Calculated properties

Within r²SCAN, the Mössbauer hyperfine parameters of 119Sn in rhombohedral AgSnSe2 (silver tin diselenide) in R-3m, No. 166 is found to have a tin isomer shift referenced to SnO2 or CaSnO3 of 2.87 mm/s, a tin quadrupole splitting Δ of -0.04 mm/s, a V_zz at the Sn nucleus of 0.52 ×10²¹ V/m² and an EFG asymmetry parameter η at the Sn site of 0.00. The 119Sn Mössbauer spectrum of Tl2PbSnCl6 in P21/c was studied in r2SCAN+rVV10, where its tin isomer shift referenced to SnO2 or CaSnO3 equals 4.32 mm/s, its tin quadrupole splitting Δ equals 0.10 mm/s, its V_zz at the Sn nucleus equals -1.12 ×10²¹ V/m² and its EFG asymmetry parameter η at the Sn site equals 0.71. The Mössbauer hyperfine parameters of 119Sn in tetragonal LaMg4Sn2 in P42/mnm, No. 136 was studied in r²SCAN, where its tin isomer shift referenced to SnO2 or CaSnO3 equals 1.89 mm/s, its tin quadrupole splitting Δ equals -0.73 mm/s, its V_zz at the Sn nucleus equals 8.73 ×10²¹ V/m² and its EFG asymmetry parameter η at the Sn site equals 0.13. Within r²SCAN, the Mössbauer hyperfine parameters of 119Sn in orthorhombic MnPd8Sn2 in Immm, No. 71 is found to have a tin isomer shift referenced to SnO2 or CaSnO3 of 1.55 mm/s, a tin quadrupole splitting Δ of 0.24 mm/s, a V_zz at the Sn nucleus of -2.64 ×10²¹ V/m² and an EFG asymmetry parameter η at the Sn site of 0.82. Within r²SCAN, the 119Sn Mössbauer spectrum of Cu2SnS3 in Cc is found to have a tin isomer shift referenced to SnO2 or CaSnO3 of 1.80 mm/s, a tin quadrupole splitting Δ of 0.94 mm/s, a V_zz at the Sn nucleus of -10.5 ×10²¹ V/m² and an EFG asymmetry parameter η at the Sn site of 0.70. The Mössbauer hyperfine parameters of 119Sn in orthorhombic RbIn2SnBr5 in Cmc21, No. 36 was studied in r2SCAN+rVV10, where its tin isomer shift referenced to SnO2 or CaSnO3 equals 4.20 mm/s, its tin quadrupole splitting Δ equals -0.16 mm/s, its V_zz at the Sn nucleus equals 1.68 ×10²¹ V/m² and its EFG asymmetry parameter η at the Sn site equals 0.92. Within r²SCAN, the Mössbauer hyperfine parameters of 119Sn in orthorhombic La3RhSn in Pnma, No. 62 is found to have a tin isomer shift referenced to SnO2 or CaSnO3 of 1.87 mm/s, a tin quadrupole splitting Δ of 0.23 mm/s, a V_zz at the Sn nucleus of -2.44 ×10²¹ V/m² and an EFG asymmetry parameter η at the Sn site of 0.92. The Mössbauer hyperfine parameters of 119Sn in orthorhombic Sc2Zn3Sn in Fmmm, No. 69 was studied in r²SCAN, where its tin isomer shift referenced to SnO2 or CaSnO3 equals 1.69 mm/s, its tin quadrupole splitting Δ equals -0.42 mm/s, its V_zz at the Sn nucleus equals 5.10 ×10²¹ V/m² and its EFG asymmetry parameter η at the Sn site equals 0.00. The Mössbauer hyperfine parameters of 119Sn in orthorhombic BaCaSnSb2 in Cmc21, No. 36 was studied in r2SCAN+rVV10, where its tin isomer shift referenced to SnO2 or CaSnO3 equals 2.76 mm/s, its tin quadrupole splitting Δ equals 0.62 mm/s, its V_zz at the Sn nucleus equals -7.40 ×10²¹ V/m² and its EFG asymmetry parameter η at the Sn site equals 0.20. Within r2SCAN+rVV10, the 119Sn Mössbauer spectrum of CeSnCl6 in P-31c is found to have a tin isomer shift referenced to SnO2 or CaSnO3 of 4.06 mm/s, a tin quadrupole splitting Δ of 0.03 mm/s, a V_zz at the Sn nucleus of -0.34 ×10²¹ V/m² and an EFG asymmetry parameter η at the Sn site of 0.00. The 119Sn Mössbauer spectrum of Mn15SnO24 in R-3 was studied in r²SCAN, where its tin isomer shift referenced to SnO2 or CaSnO3 equals 0.20 mm/s, its tin quadrupole splitting Δ equals -0.24 mm/s, its V_zz at the Sn nucleus equals 2.93 ×10²¹ V/m² and its EFG asymmetry parameter η at the Sn site equals 0.00. The Mössbauer hyperfine parameters of 119Sn in hexagonal Sc3Ni2RhSn3 in P-62m, No. 189 was studied in r²SCAN, where its tin isomer shift referenced to SnO2 or CaSnO3 equals 1.60 mm/s, its tin quadrupole splitting Δ equals -0.84 mm/s, its V_zz at the Sn nucleus equals 9.92 ×10²¹ V/m² and its EFG asymmetry parameter η at the Sn site equals 0.40. The Mössbauer hyperfine parameters of 119Sn in orthorhombic LiHfSnS4 in Imma, No. 74 was studied in r²SCAN, where its tin isomer shift referenced to SnO2 or CaSnO3 equals 2.46 mm/s, its tin quadrupole splitting Δ equals -0.19 mm/s, its V_zz at the Sn nucleus equals 2.14 ×10²¹ V/m² and its EFG asymmetry parameter η at the Sn site equals 0.73. Within r2SCAN+rVV10, the Mössbauer hyperfine parameters of 119Sn in orthorhombic Sr2AlSnTe5 in Cmc21, No. 36 is found to have a tin isomer shift referenced to SnO2 or CaSnO3 of 2.86 mm/s, a tin quadrupole splitting Δ of 0.31 mm/s, a V_zz at the Sn nucleus of -3.52 ×10²¹ V/m² and an EFG asymmetry parameter η at the Sn site of 0.66. Within r2SCAN+rVV10, the Mössbauer hyperfine parameters of 119Sn in cubic Rb2PdSnBr6 in Fm-3m, No. 225 is found to have a tin isomer shift referenced to SnO2 or CaSnO3 of 3.19 mm/s, a tin quadrupole splitting Δ of 0.16 mm/s, a V_zz at the Sn nucleus of -1.92 ×10²¹ V/m² and an EFG asymmetry parameter η at the Sn site of 0.00. Within r²SCAN, the 119Sn Mössbauer spectrum of Ba6Au5Sn in Immm is found to have a tin isomer shift referenced to SnO2 or CaSnO3 of 2.13 mm/s, a tin quadrupole splitting Δ of -0.63 mm/s, a V_zz at the Sn nucleus of 6.72 ×10²¹ V/m² and an EFG asymmetry parameter η at the Sn site of 0.90. Within r²SCAN, the Mössbauer hyperfine parameters of 119Sn in hexagonal Sc5Sn3Si in P63/mcm, No. 193 is found to have a tin isomer shift referenced to SnO2 or CaSnO3 of 1.84 mm/s, a tin quadrupole splitting Δ of -0.96 mm/s and a V_zz at the Sn nucleus of 10.1 ×10²¹ V/m². Within r²SCAN, the Mössbauer hyperfine parameters of 119Sn in orthorhombic CdSnO3 (cadmium metastannate) in Pnma, No. 62 is found to have a tin isomer shift referenced to SnO2 or CaSnO3 of 0.09 mm/s, a tin quadrupole splitting Δ of -0.27 mm/s, a V_zz at the Sn nucleus of 3.23 ×10²¹ V/m² and an EFG asymmetry parameter η at the Sn site of 0.22. Within r²SCAN, the 119Sn Mössbauer spectrum of YNi2Sn in Pmma is found to have a tin isomer shift referenced to SnO2 or CaSnO3 of 1.79 mm/s, a tin quadrupole splitting Δ of -1.01 mm/s, a V_zz at the Sn nucleus of 11.1 ×10²¹ V/m² and an EFG asymmetry parameter η at the Sn site of 0.78. Within r²SCAN, the Mössbauer hyperfine parameters of 119Sn in hexagonal UIrSn in P-62m, No. 189 is found to have a tin isomer shift referenced to SnO2 or CaSnO3 of 1.64 mm/s. The Mössbauer hyperfine parameters of 119Sn in orthorhombic AuScSnSe3 in Pnma, No. 62 was studied in r2SCAN+rVV10, where its tin isomer shift referenced to SnO2 or CaSnO3 equals 3.21 mm/s, its tin quadrupole splitting Δ equals -1.12 mm/s, its V_zz at the Sn nucleus equals 12.8 ×10²¹ V/m² and its EFG asymmetry parameter η at the Sn site equals 0.60. The Mössbauer hyperfine parameters of 119Sn in hexagonal Sr3RhIn3Sn2 in P-62m, No. 189 was studied in r²SCAN, where its tin isomer shift referenced to SnO2 or CaSnO3 equals 2.07 mm/s, its tin quadrupole splitting Δ equals 2.20 mm/s, its V_zz at the Sn nucleus equals -26.6 ×10²¹ V/m² and its EFG asymmetry parameter η at the Sn site equals 0.00. The Mössbauer hyperfine parameters of 119Sn in rhombohedral In4SnS8 (stannum indium sulfide) in R3m, No. 160 was studied in r²SCAN, where its tin isomer shift referenced to SnO2 or CaSnO3 equals 1.16 mm/s, its tin quadrupole splitting Δ equals -0.33 mm/s, its V_zz at the Sn nucleus equals 4.03 ×10²¹ V/m² and its EFG asymmetry parameter η at the Sn site equals 0.00. Within r2SCAN+rVV10, the Mössbauer hyperfine parameters of 119Sn in orthorhombic Y4SnSe2S in Imma, No. 74 is found to have a tin isomer shift referenced to SnO2 or CaSnO3 of 1.89 mm/s, a tin quadrupole splitting Δ of 0.08 mm/s, a V_zz at the Sn nucleus of -0.90 ×10²¹ V/m² and an EFG asymmetry parameter η at the Sn site of 0.84. Within r²SCAN, the Mössbauer hyperfine parameters of 119Sn in rhombohedral Co2Sn3 in R-3c, No. 167 is found to have a tin isomer shift referenced to SnO2 or CaSnO3 of 2.13 mm/s, a tin quadrupole splitting Δ of -2.21 mm/s, a V_zz at the Sn nucleus of 25.5 ×10²¹ V/m² and an EFG asymmetry parameter η at the Sn site of 0.53. Within r²SCAN, the Mössbauer hyperfine parameters of 119Sn in cubic LaRuSn3 in Pm-3n, No. 223 is found to have a tin isomer shift referenced to SnO2 or CaSnO3 of 1.99 mm/s, a tin quadrupole splitting Δ of -1.73 mm/s, a V_zz at the Sn nucleus of 18.4 ×10²¹ V/m² and an EFG asymmetry parameter η at the Sn site of 0.91. Within r²SCAN, the 119Sn Mössbauer spectrum of V3Sn in Cmcm is found to have a tin isomer shift referenced to SnO2 or CaSnO3 of 1.47 mm/s, a tin quadrupole splitting Δ of 0.22 mm/s, a V_zz at the Sn nucleus of -2.50 ×10²¹ V/m² and an EFG asymmetry parameter η at the Sn site of 0.51. The 119Sn Mössbauer spectrum of LiSn(CO3)(PO4) in P21/m was studied in r²SCAN, where its tin isomer shift referenced to SnO2 or CaSnO3 equals -0.10 mm/s, its tin quadrupole splitting Δ equals 0.73 mm/s, its V_zz at the Sn nucleus equals -8.15 ×10²¹ V/m² and its EFG asymmetry parameter η at the Sn site equals 0.70. Within r2SCAN+rVV10, the Mössbauer hyperfine parameters of 119Sn in monoclinic K4Sr2SnP4 in Cc, No. 9 is found to have a tin isomer shift referenced to SnO2 or CaSnO3 of 1.47 mm/s, a tin quadrupole splitting Δ of 0.32 mm/s, a V_zz at the Sn nucleus of -3.54 ×10²¹ V/m² and an EFG asymmetry parameter η at the Sn site of 0.74. Within r²SCAN, the Mössbauer hyperfine parameters of 119Sn in hexagonal TiRhSn in P63/mmc, No. 194 is found to have a tin isomer shift referenced to SnO2 or CaSnO3 of 1.46 mm/s, a tin quadrupole splitting Δ of -1.15 mm/s, a V_zz at the Sn nucleus of 13.8 ×10²¹ V/m² and an EFG asymmetry parameter η at the Sn site of 0.00. The Mössbauer hyperfine parameters of 119Sn in trigonal KErSnI6 in P312, No. 149 was studied in r2SCAN+rVV10, where its tin isomer shift referenced to SnO2 or CaSnO3 equals 4.04 mm/s, its tin quadrupole splitting Δ equals 0.01 mm/s, its V_zz at the Sn nucleus equals -0.102 ×10²¹ V/m² and its EFG asymmetry parameter η at the Sn site equals 0.00. The 119Sn Mössbauer spectrum of CaIrZnSn in C2/m was studied in r²SCAN, where its tin isomer shift referenced to SnO2 or CaSnO3 equals 1.76 mm/s, its tin quadrupole splitting Δ equals -1.23 mm/s, its V_zz at the Sn nucleus equals 14.7 ×10²¹ V/m² and its EFG asymmetry parameter η at the Sn site equals 0.25.